First-principles data

YZn4Ga2 (Cmmm, #65)
functional: r²SCAN
interband ε2 (3 eV): 20
interband ε2 (5 eV): 5.3

Ga2Al2NAs3 (Cm, #8)
functional: PBEsol
density of states within about 0.2 eV of the Fermi level: 0.043 states/eV per atom